crystal	space group	theory	log-log slope of magnetic moment versus volume	hydrostatic bulk modulus [GPa]
Gd5Rh3	P63/mcm	DFT-r2SCAN	0.04	75.9
Ti4MoTe4	I4/m	DFT-r2SCAN	1.91	42.9
TiCrSb	Pnma	DFT-r2SCAN	1.37	92.8
Ba3Sr2Pt	Immm	DFT-r2SCAN	0.80	13.1